Calculated properties

Ba-Sn-Bi compound BaSn2Bi2 (space group R-3m, no. 166) / r²SCAN+rVV10 / energy above hull: 65 meV/atom / cohesive energy: 3.28 eV/atom / states at Fermi level: 0.03 per eV per atom / unenhanced Sommerfeld coefficient: 0.30 mJ/(mol K²) / density: 7.40 g/cm³ / formation energy with spin-orbit coupling: -0.416 eV/atom
diniobium carbide (Nb2C) (space group P-3m1, no. 164), +1.2% shear strain between [1-100] and [11-20] / PBEsol+DMFT / electronic heat capacity coefficient γ: 2.910 mJ/(mol K²) [experimental value: unstrained Nb2C (orthorhombic): Sommerfeld coefficient 0.84 mJ/(mol K²) (low-temperature specific heat)]
KNdGeS4 (space group P21) / r²SCAN+rVV10 / vibrational entropy (50 K): 29.4 J/(mol K) / vibrational entropy (100 K): 82.6 J/(mol K) / vibrational entropy (200 K): 169.4 J/(mol K) / vibrational entropy (298 K): 230.3 J/(mol K) / vibrational entropy (600 K): 345.8 J/(mol K) / vibrational entropy (1000 K): 434.0 J/(mol K)
Pd-Pt-Sn compound PdPtSn (space group P21/m, no. 11) / r2SCAN / energy above hull: 41 meV/atom / cohesive energy: 4.83 eV/atom / states at Fermi level: 0.27 per eV per atom / unenhanced Sommerfeld coefficient: 1.89 mJ/(mol K²) / density: 13.28 g/cm³ / formation energy with spin-orbit coupling: -0.455 eV/atom
Ni-Ga-Al compound Ni9Ga2Al (space group P4/mmm, no. 123) / r2SCAN / energy above hull: 0.0 meV/atom / cohesive energy: 4.59 eV/atom / states at Fermi level: 0.51 per eV per atom / unenhanced Sommerfeld coefficient: 14.5 mJ/(mol K²) / density: 8.71 g/cm³
Y-Ni-Ga compound YNi3Ga2 (space group P6/mmm, no. 191) / r2SCAN / vibrational entropy (50 K): 16.8 J/(mol K) / vibrational entropy (100 K): 63.0 J/(mol K) / vibrational entropy (200 K): 142.2 J/(mol K) / vibrational entropy (298 K): 196.8 J/(mol K) / vibrational entropy (600 K): 298.2 J/(mol K) / vibrational entropy (1000 K): 373.8 J/(mol K)
calcium molybdenum oxide Ca3MoO6 (space group P21/c, no. 14) / r²SCAN, quasi-harmonic to first order, at constant pressure, with the electrons' part, if any / heat capacity at constant pressure at 300 K by r2SCAN: 200 J/(mol K)
titanium selenide Ti2Se3 (space group R-3c, no. 167) / PBEsol+DMFT / electronic heat capacity coefficient γ: 16.545 mJ/(mol K²)
Y-Pd-Ga compound Y2Pd5Ga4 (space group Fmmm, no. 69) / r2SCAN / energy above hull: 100 meV/atom / cohesive energy: 4.40 eV/atom / states at Fermi level: 0.54 per eV per atom / unenhanced Sommerfeld coefficient: 14.1 mJ/(mol K²) / density: 8.12 g/cm³
A15 Nb3Si (space group Pm-3n) / PBEsol+DMFT / electronic heat capacity coefficient γ: 13.076 mJ/(mol K²) [experimental value: Sommerfeld coefficient 24 mJ/(mol K²) (A15)]
ordered Zr0.5Ti1.5Rh3 (space group P21/m, no. 11) / r2SCAN / energy above hull: 20 meV/atom / cohesive energy: 6.08 eV/atom / states at Fermi level: 0.55 per eV per atom / unenhanced Sommerfeld coefficient: 6.50 mJ/(mol K²) / density: 9.43 g/cm³
glassy germanium-antimony-selenium (31 at.% Ge, 31 at.% Sb and 38 at.% Se) / r²SCAN+rVV10 (remark: a learned potential made the glass) / vibrational entropy at 300 K: 5.08 k_B per atom / zero-point energy: 24.4 meV/atom
Zr-Ru-In compound Zr2RuIn (space group P4/mmm, no. 123) / PBEsol+DMFT / electronic heat capacity coefficient γ: 8.116 mJ/(mol K²)
Mo-Co-Ni compound Mo2CoNi (space group I4/mmm, no. 139) / PBEsol+DMFT / electronic heat capacity coefficient γ: 11.940 mJ/(mol K²)
Ag-Au-Zn-Al compound AgAuZnAl (space group F-43m, no. 216) / r2SCAN / energy above hull: 89 meV/atom / cohesive energy: 3.01 eV/atom / states at Fermi level: 0.18 per eV per atom / unenhanced Sommerfeld coefficient: 1.68 mJ/(mol K²) / density: 10.5 g/cm³ / formation energy with spin-orbit coupling: -0.185 eV/atom
Ir2WO7 (space group P21) / PET-OMat, harmonic, at constant volume, on a structure that the potential relaxed and DFT didn't / harmonic heat capacity at 298 K by a learned potential: 181 J/(mol K)
Fe-Sn compound Fe5Sn (space group Cmmm, no. 65) / r2SCAN / energy above hull: 54 meV/atom / cohesive energy: 4.38 eV/atom / states at Fermi level: 0.68 per eV per atom / unenhanced Sommerfeld coefficient: 9.54 mJ/(mol K²) / density: 8.36 g/cm³ / formation energy with spin-orbit coupling: 0.054 eV/atom
sodium lutetium chloride NaLuCl4 (space group Pbcn, no. 60) / r²SCAN+rVV10 / vibrational entropy (50 K): 34.8 J/(mol K) / vibrational entropy (100 K): 88.2 J/(mol K) / vibrational entropy (200 K): 170.4 J/(mol K) / vibrational entropy (298 K): 225.6 J/(mol K) / vibrational entropy (600 K): 327.0 J/(mol K) / vibrational entropy (1000 K): 403.2 J/(mol K)
LiPd2 (space group R-3m) / a learned potential, harmonic, at constant volume, without any electrons' part, on a structure that the potential relaxed and DFT didn't / harmonic heat capacity at 298 K by a learned potential: 67.5 J/(mol K)
indium tin antimonide InSn2Sb (space group I-42d, no. 122) / r²SCAN+rVV10 / energy above hull: 114 meV/atom / cohesive energy: 3.08 eV/atom / states at Fermi level: 0.015 per eV per atom / unenhanced Sommerfeld coefficient: 0.12 mJ/(mol K²) / density: 5.59 g/cm³ / formation energy with spin-orbit coupling: 0.012 eV/atom
calcium copper gallium germanide Ca2Cu3GaGe4 (space group P-4m2, no. 115) / r2SCAN / energy above hull: 21 meV/atom / cohesive energy: 3.81 eV/atom / states at Fermi level: 0.22 per eV per atom / unenhanced Sommerfeld coefficient: 5.2 mJ/(mol K²) / density: 5.93 g/cm³
Na3IrO4 (space group Cmmm) / r2SCAN / isochoric heat capacity (50 K): 21.6 J/(mol K) / isochoric heat capacity (100 K): 63.2 J/(mol K) / isochoric heat capacity (200 K): 127.2 J/(mol K) / isochoric heat capacity (298 K): 158.4 J/(mol K) / isochoric heat capacity (600 K): 187.2 J/(mol K) / isochoric heat capacity (1000 K): 195.2 J/(mol K)
barium iridium phosphide Ba6IrP (space group P-31m, no. 162) / r²SCAN+rVV10 / energy above hull: 107 meV/atom / cohesive energy: 3.47 eV/atom / states at Fermi level: 0.74 per eV per atom / unenhanced Sommerfeld coefficient: 13.84 mJ/(mol K²) / density: 4.12 g/cm³ / formation energy with spin-orbit coupling: -0.392 eV/atom
strontium titanium molybdenum oxide Sr2TiMoO6 (space group P4/mmm, no. 123) / PBEsol+DMFT / electronic heat capacity coefficient γ: 16.90 mJ/(mol K²)